DFT results

At the r2SCAN meta-GGA level, Cr1 Gd2 O8 Si1 in I-4 shows a unit cell volume (24 atoms) of 280.6 Å³.
According to DFT (PBEsol), Au1 Mg1 Sn2 in Cmcm has a unit cell volume (Z = 4) of 366.7 Å³.
At the r2SCAN+rVV10 level, Se2 Sr3 Te1 in Immm shows a unit cell volume of 391.3 Å³ and a number of atoms in the cell of 12.
According to DFT (PBE), Sc5AlN6 in P31m has a unit cell volume (12 atoms) of 155.8 Å³.
According to r2SCAN meta-GGA, Ca4InPb3 in Im-3m has a unit cell volume (16 atoms) of 474.9 Å³.
According to r2SCAN+D3(BJ), C4HN5 in P21/c has a unit cell volume of 490.3 Å³, a number of atoms in the cell of 40 and a volume per atom of 12.26 Å³.
According to DFT (PBEsol), ZrAuGa in P-6m2 has a unit cell volume (Z = 2) of 108.4 Å³.
At the r2SCAN meta-GGA level, CuAgZnBr4 in P1 shows a unit cell volume of 196.0 Å³ and a number of formula units Z of 1.
At the r2SCAN meta-GGA level, Cu1 Ga4 Ni1 S8 in C2 shows a unit cell volume (28 atoms) of 566.4 Å³ and a volume per atom of 20.23 Å³.
According to r2SCAN+rVV10, As4 Ba3 Cu2 Zn2 in P-3m1 has a unit cell volume (11 atoms) of 267.1 Å³ and a volume per atom of 24.28 Å³.
According to HSE06 hybrid DFT, Br6 K1 Na2 Y1 in R3 has a unit cell volume (hexagonal axes) of 1019 Å³ and a number of formula units Z of 3.
At the r2SCAN+rVV10 level, Hg2 I6 In2 Th1 in C2/m shows a unit cell volume of 949.3 Å³ and a number of formula units Z of 2.
According to PET-OMat-S (machine-learned potential), Ba2 O6 Te1 Zn1 in Fm-3m has a unit cell volume of 564.2 Å³ and a number of formula units Z of 4.
At the DFT (PBEsol) level, Fr3Bi in Fm-3m shows a unit cell volume of 825.1 Å³ and a number of formula units Z of 4.
According to MACE-MPA-0 (machine-learned potential), Ir1 Ni1 O6 Sr2 in I4/m has a unit cell volume (Z = 2) of 253.7 Å³.
According to DFT-LDA, Ga1 Ti1 Zn1 in P-6m2 has a unit cell volume of 43.04 Å³ and a number of atoms in the cell of 3.
At the DFT (PBEsol) level, ordered CsLaS0.5Se1.5 in P3m1 shows a unit cell volume (8 atoms) of 271.2 Å³ and a volume per atom of 33.90 Å³.
According to DFT (PBEsol), KRhS2 in R-3m has a unit cell volume (hexagonal axes, Z = 3) of 232.6 Å³.
According to BLYP, Cd2 Ge1 Zn1 in F-43m has a unit cell volume (Z = 4) of 354.9 Å³.
At the r2SCAN+rVV10 level, Al2 Cu1 Li1 Se4 in Pc shows a unit cell volume (Z = 2) of 353.1 Å³ and a volume per atom of 22.07 Å³.
According to HSE06 hybrid DFT, Pd3 Pt3 Rh2 in C222 has a unit cell volume of 233.2 Å³, a number of formula units Z of 2 and a volume per atom of 14.57 Å³.
According to PET-OMat-S (machine-learned potential), Hf2IrSi2 in P4/mbm has a unit cell volume of 164.0 Å³ and a number of atoms in the cell of 10.
At the AM05 level, PtNi3Ge4 in Pm shows a unit cell volume (Z = 1) of 111.1 Å³.
At the LAK level, Pt2PdGa in P4/mmm shows a unit cell volume of 62.70 Å³ and a number of atoms in the cell of 4.
At the MACE-MPA-0 (machine-learned potential) level, Co3 Ge2 Si2 Zr1 in Pm shows a unit cell volume (8 atoms) of 111.3 Å³.
At the DFT (PBEsol) level, Al3 Ga1 N4 in R3m shows a unit cell volume (hexagonal axes) of 256.9 Å³ and a number of formula units Z of 3.
According to r2SCAN meta-GGA, MnNi3Ge2 in P63/mmc has a unit cell volume of 148.7 Å³, a number of atoms in the cell of 12 and a volume per atom of 12.39 Å³.
According to r2SCAN meta-GGA, Cl2 F1 Rb1 in P4/mmm has a unit cell volume of 107.9 Å³, a number of atoms in the cell of 4 and a volume per atom of 26.97 Å³.
According to DFT (PBEsol), K2 Na1 P1 in Cmcm has a unit cell volume of 476.9 Å³ and a number of atoms in the cell of 16.
According to r2SCAN+U+rVV10, Cl4 Li1 Ti1 in P2/m has a unit cell volume (6 atoms) of 129.2 Å³.
At the MACE-MPA-0 (machine-learned potential) level, Ba1 Ca1 Sb1 in P4/nmm shows a unit cell volume (6 atoms) of 222.9 Å³.
According to DFT-LDA, wurtzite ZnTe has a unit cell volume (4 atoms) of 107.7 Å³ and a volume per atom of 26.93 Å³.